DFT results

Cs<sub>2</sub>SnSb<sub>2</sub> in Ibam, orthorhombic / r²SCAN, of the electrons alone, at long wavelengths / birefringence Δn 0.665 / refractive index 2.544
NaMoO<sub>3</sub>F in P2<sub>1</sub>/m, monoclinic / HSE06, of the electrons alone, at long wavelengths / birefringence Δn 0.278 / refractive index 1.719
BaCaCdSb<sub>2</sub> in Cmc2<sub>1</sub>, orthorhombic / r²SCAN, of the electrons alone, at long wavelengths / birefringence Δn 0.094 / refractive index 3.250
RhNbO4 in I41md / r²SCAN, of the electrons alone / birefringence Δn 0.034 / refractive index 2.941
KSn<sub>4</sub>(PO<sub>4</sub>)<sub>3</sub> in F-43c, cubic / r²SCAN, of the electrons alone, at long wavelengths / birefringence Δn 0.000 / refractive index 1.871
CdAlSiAs<sub>3</sub> in C222<sub>1</sub>, orthorhombic / r²SCAN, of the electrons alone, at long wavelengths / birefringence Δn 0.022 / refractive index 3.200
Li<sub>2</sub>MoO<sub>4</sub> in Pmn2<sub>1</sub>, orthorhombic / r²SCAN, of the electrons alone, at long wavelengths / birefringence Δn 0.038 / refractive index 1.683
RbTlCl<sub>2</sub> in Fm-3m, cubic / r²SCAN, of the electrons alone, at long wavelengths / birefringence Δn 0.000 / refractive index 1.903
HfCl<sub>4</sub> in P2/c, monoclinic / r²SCAN, of the electrons alone, at long wavelengths / birefringence Δn 0.107 / refractive index 1.781
PdSiSe in P2<sub>1</sub>3, cubic / r²SCAN, of the electrons alone, at long wavelengths / birefringence Δn 0.000 / refractive index 4.928
PON in Ima2, orthorhombic / HSE06, of the electrons alone, at long wavelengths / birefringence Δn 0.214 / refractive index 1.684
MgSnS<sub>2</sub> in I4<sub>1</sub>/amd, tetragonal / r²SCAN, of the electrons alone, at long wavelengths / birefringence Δn 1.605 / refractive index 4.047
Na<sub>2</sub>LiPO<sub>4</sub> in I-4, tetragonal / r²SCAN, of the electrons alone, at long wavelengths / birefringence Δn 0.009 / refractive index 1.529
AgI in P6<sub>3</sub>/mmc, hexagonal / r²SCAN, of the electrons alone, at long wavelengths / birefringence Δn 0.031 / refractive index 2.593 [expt.: AgI (iodargyrite, P63mc): refractive index 2.21 (at 589 nm); AgI (iodyrite, P63mc): size of the birefringence 0.01 (single crystal, at 589 nm)]
HfNI in Cmcm, orthorhombic / r²SCAN, of the electrons alone / birefringence Δn 0.536 / refractive index 2.278
LuCuTe2 in P3m1 / r²SCAN, of the electrons alone, at long wavelengths / birefringence Δn 0.097 / refractive index 3.260
Sc<sub>2</sub>(CN<sub>2</sub>)<sub>3</sub> in C2/m, monoclinic / r²SCAN, of the electrons alone, at long wavelengths / birefringence Δn 0.747 / refractive index 2.099
AlSb in F-43m / r²SCAN, of the electrons alone, at long wavelengths / birefringence Δn 0.000 / refractive index 3.186 [expt.: refractive index 3.2 (298 K)]
Na<sub>4</sub>SnS<sub>4</sub> in P-42<sub>1</sub>c, tetragonal / r²SCAN, of the electrons alone, at long wavelengths / birefringence Δn 0.025 / refractive index 1.965
CsCuSe<sub>4</sub> in P2<sub>1</sub>2<sub>1</sub>2<sub>1</sub>, orthorhombic / r²SCAN, of the electrons alone, at long wavelengths / birefringence Δn 1.042 / refractive index 2.713
KVTeO<sub>6</sub> in Pnma, orthorhombic / r²SCAN, of the electrons alone, at long wavelengths / birefringence Δn 0.087 / refractive index 2.074
CsNaPdP2 in Cmcm / r²SCAN, of the electrons alone, at long wavelengths / birefringence Δn 0.886 / refractive index 2.745
RbHg<sub>2</sub>TaF<sub>8</sub> in P-31c, trigonal / HSE06, of the electrons alone, at long wavelengths / birefringence Δn 0.123 / refractive index 1.427
TaO<sub>2</sub>I in Cmcm, orthorhombic / r²SCAN, of the electrons alone / birefringence Δn 0.203 / refractive index 2.483